First-principles data

Compound & Symmetry & Method & Unit cell volume [Å³] & Number of atoms in the cell \\
\hline
Cs$_{4}$Pu$_{3}$O$_{12}$ & Immm & r2SCAN & 813.2 & 38 \\